r²SCAN+rVV10 gives tetragonal Cu3In2AlTe6 (No. 122) a volume of the conventional unit cell of 1385 Å³ and a number of atoms in the cell of 48.

PET-OMat-S (machine-learned potential) predicts that MnPb3S2Te2 (R-3m) has a unit-cell volume (hexagonal axes, 24 atoms) of 676.0 Å³.

PET-OMat-S (machine-learned potential) predicts that monoclinic Ge3Sn (No. 8) has a volume of the unit cell of 646.9 Å³, a number of formula units Z of 6 and a volume per atom of 26.96 Å³.

r²SCAN+rVV10 gives triclinic K2PrSbS4 (No. 2) a cell volume of 881.3 Å³ and a number of formula units Z of 4.

DFT (r2SCAN) gives trigonal Rb3YbV2O8 (No. 164) a conventional cell volume (14 atoms) of 240.9 Å³ and a volume per atom of 17.21 Å³.

DFT (r2SCAN) gives Sr2Zn3O5 (Amm2) a cell volume (20 atoms) of 290.4 Å³.

r²SCAN+D3(BJ) predicts that monoclinic Ga2SeS (No. 6) has a unit-cell volume of 184.4 Å³ and a number of formula units Z of 2.

DFT (r2SCAN) gives monoclinic AuPb (No. 11) a unit cell volume of 97.10 Å³ and a number of formula units Z of 2.

DFT (r2SCAN) gives tetragonal MgZrAl2 (No. 123) a conventional cell volume (Z = 1) of 73.20 Å³.

DFT (r2SCAN) gives tetragonal Y2V2O3Se2 (No. 139) a volume of the unit cell of 284.9 Å³ and a number of formula units Z of 2.

optB88-vdW predicts that rhombohedral NbSe2 (No. 166) has a unit cell volume (hexagonal axes, 9 atoms) of 210.2 Å³ and a volume per atom of 23.36 Å³.

DFT-PBEsol gives Nb3Zr3GeSi2 (P-62m) a volume of the conventional unit cell (9 atoms) of 161.0 Å³.

DFT-PBEsol gives D019 Fe3Ge (P63/mmc) a unit cell volume of 92.86 Å³ and a number of formula units Z of 2.

PET-OMat-S (machine-learned potential) predicts that orthorhombic ordered RbKCdSn0.5Si0.5 (No. 38) has a cell volume V of 620.1 Å³ and a number of atoms in the cell of 16.

hybrid DFT (HSE06) gives cubic AuGa7 (No. 225) a volume of the conventional unit cell (32 atoms) of 577.9 Å³.

DFT-PBEsol predicts that monoclinic KTiPSe5 (No. 12) has a unit-cell volume of 870.3 Å³, a number of atoms in the cell of 32 and a volume per atom of 27.20 Å³.